Simulation summary

| Formula | Space group | Theory | Result |
|---|---|---|---|
| CsRbEu2Bi2 | P4mm | r2SCAN + SOC | Eu orbital moment for magnetization along the c axis -0.063 μB |
| rhombohedral chromic chloride | - | r2SCAN + SOC | μ_orb of Cr (spins ∥ a) -0.017 μB |
| PtCo2Fe | I4/mmm | r2SCAN + SOC | Co orbital moment for magnetization along the c axis 0.076 μB |
| Co6Y12Si | Im-3 | r2SCAN + SOC | μ_orb of Y (spins ∥ a) -0.004 μB; μ_orb of Co (spins ∥ a) 0.042 μB |
| V2K3Cl9 | P63/mmc | r2SCAN + SOC | V orbital moment for magnetization along the c axis -0.018 μB; μ_orb of V (spins ∥ a) -0.037 μB |
| VHfSe4 | C2/m | r2SCAN + SOC | orbital magnetic moment of hafnium with spins along the b axis -0.002 μB; orbital magnetic moment of vanadium with spins along the b axis -0.017 μB |
| HfCrF6 | I4/mmm | r2SCAN + SOC | Cr orbital moment for magnetization along the c axis -0.043 μB |
| Rh2NiFe | I4/mmm | r2SCAN + SOC | Ni orbital moment for magnetization along [110] 0.056 μB; Ni orbital moment for magnetization along the c axis 0.065 μB |
| Mn3Fe2RhAs3 | Amm2 | r2SCAN + SOC | Rh orbital moment for magnetization along the c axis -0.010 μB |